DFT results

Within r2SCAN+rVV10, γ-TiAl (P4/mmm) (remark: the magnetic order is undecided) is found to have a total magnetic moment per atom of 0.00 μ_B/atom.
tetragonal V₂CrIr₉ (P4/mmm, No. 123) was studied in r2SCAN meta-GGA, where its spontaneous magnetization equals 0.13 T and its electron spin polarisation at εF equals 42 %.
hexagonal Sc₃NiAl₃Si₂ (P6̄2m, No. 189) was studied in vdW-DF2, where its cell volume per atom equals 17.2 Å³/atom.
Within r2SCAN with HSE06 band edges, an oxygen vacancy in monoclinic LaTaO₄ (site 4e at 0.16 -0.01 0.14, in the growth that favours it most) (remark: further charges may be stable) is found to have an energy of defect formation with the Fermi level at the gap centre of -1.46 eV.
Within r2SCAN+rVV10 with HSE06 band edges, Cd vacancy in HgCd3Te4 (P-4m2) (site 2f at 0.5 0.5 0.25, in the growth that favours it most) is found to have an energy of defect formation with the Fermi level at the gap centre of 1.02 eV.
antifluorite Li₂S was studied in r2SCAN meta-GGA, where its crystal density equals 1.66 g/cm3, its decomposition energy (negative if stable) equals -789 meV per atom and its cohesive energy Ec equals 3.55 eV atom⁻¹. Experimentally, Li2S (Fm-3m) has a density of 1.63 g/cm³ (fluorite, X-ray) and a cohesive energy of 3.59 eV per atom (heats of formation).
Within r2SCAN meta-GGA, Y2ScIrGa3Sn2 (Amm2) is found to have a DOS within ~0.4 eV of EF of 0.332 states/eV per atom, a polycrystalline shear modulus in the Voigt-Reuss-Hill approximation of 51.74 GPa, a Hill-averaged Young's modulus of 129.0 GPa, a ν (Hill average) of 0.246, a longitudinal wave velocity of the polycrystalline aggregate of 4.510 km/s and an isotropic aggregate VS of 2.617 km/s.
Within HSE06 hybrid DFT, NH4Y(C2O4)(SO4)·H2O (P21/c) is found to have a calculated bandgap energy of 5.23 eV.
Within SevenNet-l3i5 (machine-learned potential), tetragonal Pt₂NiGa (I4/mmm, No. 139) is found to have a formation enthalpy of -0.46 eV atom⁻¹.
orthorhombic ZnSeO₃ (Pnma, No. 62) was studied in r2SCAN+rVV10, where its shear modulus of elasticity equals 50 GPa and its elastic modulus equals 131 GPa.
Sr4CoRe2O12 (R-3m) was studied in r2SCAN+U shifted to the HSE06 gap, where its refractive index extrapolated to infinite wavelength equals 2.37, its electronic dielectric constant equals 5.62, its n at 589 nm equals 2.64, its long-wavelength birefringence equals 0.027, its birefringence at a wavelength of 589 nm equals 0.042 and its lowest photon energy with direct absorption coefficient α_dir ≥ 1 μm⁻¹ equals 2.32 eV.
monoclinic NiP₂Se₆ (C2, No. 5) was studied in r2SCAN and r2SCAN+rVV10, where its highest infrared-active longitudinal optical mode frequency equals 514 1/cm.